Calculated properties

Ca2Ge4Pd3Pt (P-4m2, tetragonal) by r²SCAN => C11 138 GPa, C12 60.7 GPa, C13 101 GPa, C33 145 GPa, C44 34.6 GPa, C66 13.7 GPa
Al2CaS2Se2 (Cccm, orthorhombic) by r²SCAN => effective mass of holes in the c direction 0.37 m_e, mh* (∥ a) 1.5 m_e, b-axis hole mass mh,b 2.2 m_e